{"compound": "LuMnSi", "space_group": "Pnma", "system": "double counting: fixed, kelvin: 600, wavelength: 633", "method": "r2SCAN+DMFT at 600 K with a fixed double counting, paramagnetic, from the conductivity under 0.5 eV", "ħω_p (DMFT, σ(ω) integrated from 0 to 0.5 eV) [eV]": 3.22}
{"compound": "nickel oxide (Ni7O8)", "space_group": "C2/m, monoclinic", "system": "double counting: following, bands: r2scan, kelvin: 600, wavelength: 633", "method": "r2SCAN+DMFT at 600 K with no U on the anions, paramagnetic, from the conductivity under 0.5 eV", "remark": "as a metal, which may be false", "ħω_p (DMFT, σ(ω) integrated from 0 to 0.5 eV) [eV]": 1.07}